Computed values

According to r2SCAN+rVV10 with HSE06 band edges, the point defect Vac$_\text{Mg}$ in orthorhombic AsCaMgSbSr [No. 36] (at the defect's most favorable μ limit) has a formation energy with Fermi level at valence band top (charge +4) of 2.55 eV, a formation energy with Fermi level at valence band top (charge +3) of 2.55 eV, a formation energy with Fermi level at valence band top (charge +1) of 3.25 eV, a formation energy with Fermi level at valence band top (charge -1) of 2.94 eV and a formation energy with Fermi level at valence band top (charge -2) of 3.15 eV. According to EV93, the point defect Au$_\text{Pt}$ (site 1 of 3) in orthorhombic Pt$_5$Al intermetallic [No. 65] (1 out of 30) has a density of states within about 0.4 eV of the Fermi level of 0.709 states/eV per atom. At the r2SCAN level, orthorhombic AgAlF$_5$ (silver aluminum fluoride) [No. 71] shows a hole mass (along a) of 1.4 m_e and a hole mass (along b) of 6.3 m_e. According to r2SCAN, Y6Al2Bi [Immm] has an electrons per atom (filled shells, Y 4d) of 2.0, a band centre from the Fermi level (filled shells, Y 4d) of -1.30 eV, an electrons per atom (filled shells, Al 3p) of 2.5, a band centre from the Fermi level (filled shells, Al 3p) of -1.70 eV, an electrons per atom (filled shells, Bi 6s) of 1.6 and a band centre from the Fermi level (filled shells, Bi 6s) of -11.38 eV.